First-principles data

Crystal, Space group, Theory, Remark, Formation energy [eV/atom]
Fe3B4, Immm, HSE06, doubtful: it includes the strain energy of another functional's geometry, 0.02
B4PAsSb2, Pmm2, LDA, -, 0.16